{"compound": "wurtzite zinc(II) oxide", "system": "aluminum-hydrogen pair (Al(Zn)–H(i))", "method": "HSE06", "remark": "shallow levels aren't counted", "sole stable charge state q [e]": 2}
{"compound": "zinc-blende gallium(III) arsenide", "system": "silicon-zinc pair (Si(Ga)–Zn(Ga))", "method": "HSE06", "remark": "shallow levels aren't counted", "sole stable charge state q [e]": 0}